First-principles data

formula & space group & case & theory & remark & result \\
\hline
orthorhombic Co$_{5}$Ga$_{3}$ intermetallic & Cmmm, No. 65 & double counting: fixed, kelvin: 600 & PBEsol+DMFT at 600 K with a fixed double counting, paramagnetic & - & DMFT bandgap E$_{g}$ in the PM phase 0.0 eV; largest PM-state long-lived site magnetic moment along one axis calculated with DMFT 1.7 Bohr magnetons; maximum root-mean-square z component of the instantaneous local moment in DMFT 1.91 Bohr magnetons \\
TiWC & P3m1 & - & PET-OMat-S (machine-learned potential) & without LO-TO splitting & highest optical phonon frequency at Γ 672 cm^-1 \\
Cs2KLuF6 & Fm-3m & - & r²SCAN+rVV10 & - & volume per atom 20.0 Å³ per atom \\
hexagonal potassium niobium sulfide KNbS$_{2}$ & P6$_{3}$/mmc, No. 194 & - & HSE06 & - & computed smallest direct gap 1.59 eV \\
Ba2N & P-3m1 & - & r²SCAN+rVV10 & - & net magnetic moment μ 0.00 μ_B/atom \\
rhombohedral potassium yttrium telluride KYTe$_{2}$ & R-3m, No. 166 & - & r²SCAN+rVV10 & - & lowest optical phonon frequency ω$_{opt}$(Γ) 94 cm^-1; maximum phonon frequency ω$_{max}$ at Γ (with NAC) 197 cm^-1 \\
monoclinic Hf$_{5}$N$_{5}$O$_{2}$ & C2/m, No. 12 & Zr atom occupying a Hf lattice site (next to 4 N and 2 O), 1 in 15 & PBE & - & electronic DOS in a window of about ±0.4 eV centered on the Fermi energy 0.111 states/eV per atom \\
NbPb4Se2 & P3m1 & - & PBEsol & - & density 9.71 g/cm3; DOS at the Fermi level 0.41 per eV per atom \\